Calculations on 1T-Li2MnO2 with r²SCAN+rVV10 yield a magnetic moment of 0.00 μB/formula unit. With DFT (r2SCAN), we obtain for Cl2 Mg2 S1 (#164) a magnetic moment of 0.00 μB/formula unit. Calculations on SrEu2BiSb4 (I4/mcm) with PBE+U (remark: another spin order may be lower) yield a net magnetic moment of 14.30 μB/formula unit. Calculations on ZnMoSi2N4Cl2 (Pc) with hybrid DFT (HSE06) yield a total spin moment per formula unit of 0.00 μB. Calculations on Ga1 Mn1 O6 Sb1 (#102) with r²SCAN+U yield a total magnetization per formula unit of 3.00 μ_B. Calculations on BiGa7Al24N32 (Cm) with r²SCANh yield a total magnetic moment of 0.00 μB/formula unit. With DFT-PBEsol, we obtain for MnCu5Sb (P4/mmm) (remark: another spin order may be lower) a total magnetic moment of 4.08 μB per formula unit. Calculations on Bi2 Br1 Te1 (#166) with r²SCAN+rVV10 yield a net magnetic moment of 0.00 μB per formula unit. With DFT-PBE, we obtain for Ca2V2O5 (Pbam) (remark: not the ground state) a M_tot of 3.51 μB per formula unit. Calculations on Ga1 O3 Ta1 (#160) with hybrid DFT (HSE06) yield a net magnetic moment of 0.00 μB/formula unit. Calculations on As1 Hg1 K1 (#63) with r²SCAN+rVV10 yield a magnetic moment of 0.00 μB per formula unit. Calculations on Ruddlesden–Popper Cs3Cd2Cl7 with DFT (r2SCAN) yield a total spin moment of 0.00 μB/formula unit. With DFT (r2SCAN), we obtain for Au1 K1 Te2 (#127) a net magnetic moment of 0.00 μB/formula unit. Calculations on Au3 Bi1 I6 (#162) with r²SCAN+rVV10 yield a magnetic moment of 0.00 μB/formula unit. Calculations on Au2 Co1 In2 (#156) with DFT (r2SCAN) (remark: another spin order may be lower) yield a magnetic moment of 1.48 μB/formula unit. With r²SCAN+rVV10, we obtain for Au2(SO3)Se3 (Pmma) a total magnetization per formula unit of 0.00 μ_B.